Calculated properties

La4 N2 Se2 Te1 in C2/m was studied in r2SCAN+rVV10, where its slope of Eg versus pressure equals -46.5 meV/GPa, its computed band-gap deformation potential dE_g/d ln V equals 1.76 eV, its computed logarithmic volume derivative of the minimum direct bandgap equals 3.05 eV and its bulk modulus equals 37.8 GPa.
Within r2SCAN, Rh4 V1 Zn3 in R-3m is found to have a principal component of the electric field gradient at the vanadium site of -0.42 ×10²¹ V/m², a (Vxx − Vyy)/Vzz at the V site of 0.00, a magnitude of e²qQ/h at the V site of 0.530 MHz and a position of the highest-frequency peak in the vanadium NQR spectrum of 0.114 MHz.
Within r2SCAN+SOC, a Ca1 La1 Zn1(110) slab in I4mm (thickness t = 7.6 Å) (remark: doubtful: it includes the strain energy of another functional's geometry) is found to have a γ_surf of 0.71 J m⁻².
Within rVV10, C4H10F4SiS2 in P21/c is found to have a VRH shear modulus G of 4.82 GPa, a polycrystalline Young's modulus (Hill) of 13.03 GPa and an isotropic Poisson ratio (VRH) of 0.351.
Within r2SCAN+D3(BJ), a gallium substitutional on zinc (site 1 of 2) in O4 Sn3 Zn1 in Amm2 (1/4 substitution) is found to have a substitution energy of 0.08 eV.
Within r2SCAN + SOC, Ge1 Mg1 P2 in I-42d is found to have an intrinsic S at 900 K of -222 μV/K.
F6 K2 Tc1 in P4_2/mnm was studied in HSE06, where its computed electronic band gap equals 4.51 eV.
Within r2SCAN+rVV10, Li3Tl3MgBr8 in R-3m is found to have an average electron effective mass of 0.43 mₑ.